First-principles data

r2SCAN run on LaNiIn (C2/m) finished: volume of the unit cell = 274.1 Å³, number of atoms in the cell = 12
optB88-vdW run on Hf₂O (P3̄m1) finished: unit cell volume (3 atoms) = 46.45 Å³, volume per atom = 15.48 Å³